Calculated properties

We ran r²SCAN+rVV10 shifted to the HSE06 gap on Hg5Re2O10 (space group P21/c) and found that its refractive index at long wavelengths is 2.28, its electronic permittivity is 5.19, its refractive index at 589 nm is 2.42, its birefringence at long wavelengths is 0.246, its birefringence at 589 nm is 0.334 and its onset of direct absorption at 1 per μm is 2.68 eV.

We ran r²SCAN shifted to the HSE06 gap on MgNb2S4 (space group Pnnm) and found that its refractive index at long wavelengths is 3.39, its electronic permittivity is 11.5, its refractive index at 589 nm is 4.67, its birefringence at long wavelengths is 0.817, its birefringence at 589 nm is 1.985 and its onset of direct absorption at 1 per μm is 1.82 eV.